Calculations on ordered Hf0.5Ti0.5Mo2 [#216] with r2SCAN yield a modulus of rigidity (G) of 69.1 GPa, an elastic modulus of 186 GPa, a lateral contraction ratio ν of 0.35, a density ρ of 9.71 g/cm^3, a bulk modulus of 204 GPa and a universal elastic anisotropy (A_U) of 0.09.
With r2SCAN, we obtain for the Ca-Ir-Al compound Ca2Ir3Al9 [#63] a modulus of rigidity (G) of 71.3 GPa, an elastic modulus of 179 GPa, a lateral contraction ratio ν of 0.25, a density ρ of 6.33 g/cm^3, a bulk modulus of 119 GPa and a universal elastic anisotropy (A_U) of 0.08.
When AlPO4 (berlinite, P3121) is measured, the shear modulus is 33 GPa (single crystal, 298 K, isotropic average). Calculations on AlPO4 [#4] with r2SCAN yield a modulus of rigidity (G) of 20 GPa and an elastic modulus of 44 GPa.
Calculations on Y4BiTe3 (yttrium bismuth telluride) [#221] with r2SCAN+rVV10 yield a modulus of rigidity (G) of 32 GPa and an elastic modulus of 83 GPa.
Calculations on ordered Hf0.5Zr1.5C [#166] with r2SCAN yield a modulus of rigidity (G) of 74 GPa and an elastic modulus of 189 GPa.
Calculations on Al3BS6 [#31] with r2SCAN yield a modulus of rigidity (G) of 19 GPa and an elastic modulus of 47 GPa.
With r2SCAN+U, we obtain for CoSnF4 [P-1] a modulus of rigidity (G) of 27.8 GPa, an elastic modulus of 64.7 GPa, a lateral contraction ratio ν of 0.17, a density ρ of 5.08 g/cm^3, a bulk modulus of 30.1 GPa and a universal elastic anisotropy (A_U) of 0.76.
Calculations on the Ni-Rh-Al compound Ni3RhAl4 [#123] with r2SCAN yield a modulus of rigidity (G) of 96.3 GPa, an elastic modulus of 246 GPa, a lateral contraction ratio ν of 0.28, a density ρ of 6.62 g/cm^3, a bulk modulus of 186 GPa and a universal elastic anisotropy (A_U) of 0.72.